Simulation summary

According to r2SCAN meta-GGA, intermetallic Zr₅Co₂Rh (#140) has a net magnetic moment μ of 0.00 Bohr magnetons per atom.